r2SCAN+rVV10 predicts that AcCl3 (space group P63/m) (at 600 K) has a κL along a in a single 100 nm grain of 0.84 W m⁻¹ K⁻¹, a lattice thermal conductivity along the b axis within a single 100 nm grain of 0.84 W m⁻¹ K⁻¹ and a c-axis κph within one 100 nm crystallite of 1.6 W m⁻¹ K⁻¹. r2SCAN+rVV10 gives KNdS2 (space group R-3m, no. 166) (at a temperature of 300 K) a κL along a in a single 100 nm grain of 4.0 W m⁻¹ K⁻¹, a lattice thermal conductivity along the b axis within a single 100 nm grain of 4.0 W m⁻¹ K⁻¹ and a c-axis κph within one 100 nm crystallite of 1.5 W m⁻¹ K⁻¹. r²SCAN gives ZnCrO4 (space group Cmcm, no. 63) (at a temperature of 300 K) a κL along a in a single 100 nm grain of 4.6 W m⁻¹ K⁻¹, a lattice thermal conductivity along the b axis within a single 100 nm grain of 3.0 W m⁻¹ K⁻¹ and a c-axis κph within one 100 nm crystallite of 2.9 W m⁻¹ K⁻¹. r²SCAN predicts that ruarsite (RuAsS) (space group P21/c) (at 300 K) has a κL along a in a single 100 nm grain of 15 W m⁻¹ K⁻¹, a lattice thermal conductivity along the b axis within a single 100 nm grain of 14 W m⁻¹ K⁻¹ and a c-axis κph within one 100 nm crystallite of 16 W m⁻¹ K⁻¹. r²SCAN predicts that Ca2BiAlO6 (space group P2_1/c, no. 14) (at a temperature of 300 K) has a κL along a in a single 100 nm grain of 3.2 W m⁻¹ K⁻¹, a lattice thermal conductivity along the b axis within a single 100 nm grain of 3.3 W m⁻¹ K⁻¹ and a c-axis κph within one 100 nm crystallite of 3.2 W m⁻¹ K⁻¹. r2SCAN+U predicts that KCrV2O7 (space group P2/c) (at 600 K) has a κL along a in a single 100 nm grain of 0.80 W m⁻¹ K⁻¹, a lattice thermal conductivity along the b axis within a single 100 nm grain of 2.3 W m⁻¹ K⁻¹ and a c-axis κph within one 100 nm crystallite of 2.9 W m⁻¹ K⁻¹. r²SCAN predicts that Dy3CuSnSe7 (space group P63) (at 300 K) has a κL along a in a single 100 nm grain of 0.51 W m⁻¹ K⁻¹, a lattice thermal conductivity along the b axis within a single 100 nm grain of 0.51 W m⁻¹ K⁻¹ and a c-axis κph within one 100 nm crystallite of 0.62 W m⁻¹ K⁻¹. r2SCAN+rVV10 predicts that Sr2AlSbTe5 (space group Cmc21) (at 300 K) has a κL along a in a single 100 nm grain of 1.4 W m⁻¹ K⁻¹, a lattice thermal conductivity along the b axis within a single 100 nm grain of 0.42 W m⁻¹ K⁻¹ and a c-axis κph within one 100 nm crystallite of 0.57 W m⁻¹ K⁻¹. r²SCAN gives orthorhombic Ca2Sn (at a temperature of 600 K) a κL along a in a single 100 nm grain of 0.65 W m⁻¹ K⁻¹, a lattice thermal conductivity along the b axis within a single 100 nm grain of 0.77 W m⁻¹ K⁻¹ and a c-axis κph within one 100 nm crystallite of 0.66 W m⁻¹ K⁻¹. r²SCAN predicts that PON (space group I212121) (at 600 K) has a κL along a in a single 100 nm grain of 17 W m⁻¹ K⁻¹, a lattice thermal conductivity along the b axis within a single 100 nm grain of 20 W m⁻¹ K⁻¹ and a c-axis κph within one 100 nm crystallite of 16 W m⁻¹ K⁻¹. r²SCAN gives BaSnV2O8 (space group P-3, no. 147) (at a temperature of 300 K) a κL along a in a single 100 nm grain of 1.3 W m⁻¹ K⁻¹, a lattice thermal conductivity along the b axis within a single 100 nm grain of 1.3 W m⁻¹ K⁻¹ and a c-axis κph within one 100 nm crystallite of 0.87 W m⁻¹ K⁻¹. r²SCAN gives Li2BeSiO4 (space group C222_1, no. 20) (at a temperature of 600 K) a κL along a in a single 100 nm grain of 4.7 W m⁻¹ K⁻¹, a lattice thermal conductivity along the b axis within a single 100 nm grain of 5.0 W m⁻¹ K⁻¹ and a c-axis κph within one 100 nm crystallite of 6.4 W m⁻¹ K⁻¹. r²SCAN gives DyVO4 (space group I4_1/a, no. 88) (at a temperature of 600 K) a κL along a in a single 100 nm grain of 3.0 W m⁻¹ K⁻¹, a lattice thermal conductivity along the b axis within a single 100 nm grain of 3.0 W m⁻¹ K⁻¹ and a c-axis κph within one 100 nm crystallite of 2.6 W m⁻¹ K⁻¹. r²SCAN gives KSbO3 (space group R-3, no. 148) (at a temperature of 600 K) a κL along a in a single 100 nm grain of 3.2 W m⁻¹ K⁻¹, a lattice thermal conductivity along the b axis within a single 100 nm grain of 3.2 W m⁻¹ K⁻¹ and a c-axis κph within one 100 nm crystallite of 1.1 W m⁻¹ K⁻¹. r²SCAN predicts that CaAl2As2O7 (space group R32, no. 155) (at a temperature of 600 K) has a κL along a in a single 100 nm grain of 2.7 W m⁻¹ K⁻¹, a lattice thermal conductivity along the b axis within a single 100 nm grain of 2.7 W m⁻¹ K⁻¹ and a c-axis κph within one 100 nm crystallite of 2.1 W m⁻¹ K⁻¹. r2SCAN+rVV10 predicts that AuPS2 (space group Pm, no. 6) (at a temperature of 300 K) has a κL along a in a single 100 nm grain of 7.4 W m⁻¹ K⁻¹, a lattice thermal conductivity along the b axis within a single 100 nm grain of 14 W m⁻¹ K⁻¹ and a c-axis κph within one 100 nm crystallite of 1.7 W m⁻¹ K⁻¹.